La3Cu3Bi2Sb2 (I213), temperature: 300, bands: hse06, carriers: holes, doping: 19 by AMSET without the carriers' screening of phonons (r2SCAN's bands fitted to HSE06's, with spin-orbit coupling) => Seebeck coefficient calculated with AMSET at 300 K and a hole concentration of 10¹⁹ cm⁻³ 259 μV K⁻¹, peak thermoelectric power factor (PF) for holes calculated with AMSET at 300 K 48.4 μW/(cm K²), maximum p-type power factor along the best axis at 300 K from AMSET 48.4 μW/(cm K²), best-to-worst-axis S²σ ratio at 300 K from AMSET, at the hole concentration that maximises the best-axis S²σ 1.0, ZT_max (p-type, T = 300 K, κ<sub>ph</sub> assumed) 0.70